Compound  Space group  System  Theory  Remark  Result
BeNaSb  P6$_3$/mmc  CB electrons  r2SCAN + spin-orbit coupling  The undoped crystal's own electrons and holes change the coefficient by 10 μV/K or more up to 10¹⁸ per cm³ at 900 K, and the second set's often at heavier doping and lower temperature too. Those values hang on the gap, and on giving electrons and holes the same relaxation time. r2SCAN usually makes a gap too narrow. HSE06 gives these bands a gap of 1.27 eV  Seebeck coefficient S at T = 600 K and doping concentration 1e+18 cm⁻³ -691 μV/K; Seebeck coefficient S at T = 600 K and doping concentration 1e+19 cm⁻³ -493 μV/K; Seebeck coefficient S at T = 600 K and doping concentration 1e+20 cm⁻³ -299 μV/K; Seebeck coefficient S at T = 600 K and doping concentration 1e+21 cm⁻³ -131 μV/K
double perovskite SnMgLa$_2$O$_6$  -  p-type carriers  r2SCAN + spin-orbit coupling  -  Seebeck coefficient S at T = 600 K and doping concentration 1e+18 cm⁻³ 739 μV/K; Seebeck coefficient S at T = 600 K and doping concentration 1e+19 cm⁻³ 541 μV/K; Seebeck coefficient S at T = 600 K and doping concentration 1e+20 cm⁻³ 348 μV/K; Seebeck coefficient S at T = 600 K and doping concentration 1e+21 cm⁻³ 184 μV/K
full-Heusler AuBa$_2$Sb  -  p-type carriers  HSE06 + spin-orbit coupling  -  Seebeck coefficient S at T = 600 K and doping concentration 1e+18 cm⁻³ 623 μV/K; Seebeck coefficient S at T = 600 K and doping concentration 1e+19 cm⁻³ 426 μV/K; Seebeck coefficient S at T = 600 K and doping concentration 1e+20 cm⁻³ 237 μV/K; Seebeck coefficient S at T = 600 K and doping concentration 1e+21 cm⁻³ 100 μV/K
Rb$_2$H$_7$P$_3$O$_9$  P$\bar{1}$  CB electrons  r2SCAN + spin-orbit coupling  -  Seebeck coefficient S at T = 600 K and doping concentration 1e+18 cm⁻³ -670 μV/K; Seebeck coefficient S at T = 600 K and doping concentration 1e+19 cm⁻³ -472 μV/K; Seebeck coefficient S at T = 600 K and doping concentration 1e+20 cm⁻³ -275 μV/K; Seebeck coefficient S at T = 600 K and doping concentration 1e+21 cm⁻³ -82 μV/K
Ba2CaSnSe4  P2/m  holes  r2SCAN + spin-orbit coupling  -  Seebeck coefficient S at T = 600 K and doping concentration 1e+18 cm⁻³ 680 μV/K; Seebeck coefficient S at T = 600 K and doping concentration 1e+19 cm⁻³ 482 μV/K; Seebeck coefficient S at T = 600 K and doping concentration 1e+20 cm⁻³ 293 μV/K; Seebeck coefficient S at T = 600 K and doping concentration 1e+21 cm⁻³ 129 μV/K
holmium pentaphosphide  P2$_1$/m  CB electrons  HSE  -  Seebeck coefficient S at T = 600 K and doping concentration 1e+18 cm⁻³ -504 μV/K; Seebeck coefficient S at T = 600 K and doping concentration 1e+19 cm⁻³ -311 μV/K; Seebeck coefficient S at T = 600 K and doping concentration 1e+20 cm⁻³ -131 μV/K
In7AlAs8  F-43m  electrons  HSE06 + spin-orbit coupling  -  Seebeck coefficient S at T = 600 K and doping concentration 1e+18 cm⁻³ -206 μV/K; Seebeck coefficient S at T = 600 K and doping concentration 1e+19 cm⁻³ -77 μV/K
CuInMo2O8  C2/c  electrons  HSE06 + spin-orbit coupling  -  Seebeck coefficient S at T = 600 K and doping concentration 1e+18 cm⁻³ -704 μV/K; Seebeck coefficient S at T = 600 K and doping concentration 1e+19 cm⁻³ -506 μV/K; Seebeck coefficient S at T = 600 K and doping concentration 1e+20 cm⁻³ -308 μV/K; Seebeck coefficient S at T = 600 K and doping concentration 1e+21 cm⁻³ -122 μV/K
TlTbSe2  R-3m  holes  r2SCAN + spin-orbit coupling  -  Seebeck coefficient S at T = 600 K and doping concentration 1e+18 cm⁻³ 428 μV/K; Seebeck coefficient S at T = 600 K and doping concentration 1e+19 cm⁻³ 237 μV/K; Seebeck coefficient S at T = 600 K and doping concentration 1e+20 cm⁻³ 88 μV/K
AlGaCu$_2$S$_4$  I$\bar{4}$2m  CB electrons  r2SCAN + spin-orbit coupling  -  Seebeck coefficient S at T = 600 K and doping concentration 1e+18 cm⁻³ -413 μV/K; Seebeck coefficient S at T = 600 K and doping concentration 1e+19 cm⁻³ -225 μV/K; Seebeck coefficient S at T = 600 K and doping concentration 1e+20 cm⁻³ -104 μV/K
SrCuScTe2S  Cmcm  holes  r2SCAN + spin-orbit coupling  The undoped crystal's own electrons and holes change the coefficient by 10 μV/K or more up to 10¹⁸ per cm³ at 600 K and up to 10¹⁹ at 900 K, and the second set's often at heavier doping and lower temperature too. Those values hang on the gap, and on giving electrons and holes the same relaxation time. r2SCAN usually makes a gap too narrow. HSE06 gives these bands a gap of 0.90 eV  Seebeck coefficient S at T = 600 K and doping concentration 1e+18 cm⁻³ 410 μV/K; Seebeck coefficient S at T = 600 K and doping concentration 1e+19 cm⁻³ 324 μV/K; Seebeck coefficient S at T = 600 K and doping concentration 1e+20 cm⁻³ 161 μV/K; Seebeck coefficient S at T = 600 K and doping concentration 1e+21 cm⁻³ 59 μV/K
ferroelectric orthorhombic hafnium oxide  -  CB electrons  HSE06 + spin-orbit coupling  -  Seebeck coefficient S at T = 600 K and doping concentration 1e+18 cm⁻³ -774 μV/K; Seebeck coefficient S at T = 600 K and doping concentration 1e+19 cm⁻³ -575 μV/K; Seebeck coefficient S at T = 600 K and doping concentration 1e+20 cm⁻³ -378 μV/K; Seebeck coefficient S at T = 600 K and doping concentration 1e+21 cm⁻³ -191 μV/K